1. K2CaMgSb2 [P-4m2]: r²SCAN+rVV10 mean phonon frequency (K) 94 cm-1, mean phonon frequency (Ca) 192 cm-1, mean phonon frequency (Mg) 187 cm-1, mean phonon frequency (Sb) 92 cm-1
2. Ba3Zn8In3 [Immm]: r2SCAN resistivity times mean free path along worst axis 28.7 ×10⁻¹⁶ Ω m²
3. PbS2 [I4/mcm, #140]: N12 lowest optical phonon at the zone centre (negative if imaginary) 42.63 cm⁻¹
4. SnInNb2 [Pm, #6]: r2SCAN formation energy 0.0 eV per atom
5. C10Br8N2 [P2_1/c, #14], under 3 GPa: r²SCAN+D3(BJ)-ATM electron effective mass 1.68 electron masses
6. C10H6CdN10O6 [C2/c]: r²SCAN+rVV10 distance to the next valence band 0.00 eV
7. Cs3KMg2Cl8 [P-3m1]: r²SCAN+rVV10 energy above hull 62 meV/atom, cohesive energy 3.52 eV/atom, density 2.73 g/cm³
8. PtMgSi [Pnma, #62], substitutional Sn on the Si site (Sn_{Si}), 1 of 16 replaced: HSE06 substitution energy 0.6 eV
9. AlZn2Ag [R-3m, #166]: r2SCAN formation energy 0.0 eV per atom
10. orthorhombic BeSiN2 [Pna21]: r2SCAN largest Pockels coefficient 1.17 pm/V, largest n3r 10.7 pm/V, largest n3r over the permittivity along the field 1.18 pm/V
11. GaMo3Se3 [P6_3/m, #176], substitutional Al on the Ga site (Al_{Ga}), 1 of 4 replaced: PBEsol substitution energy 0.5 eV
12. NiNb48Si15 [P1, #1], (100) surface plane, treated as non-magnetic: r2SCAN surface energy 2.5 J/m²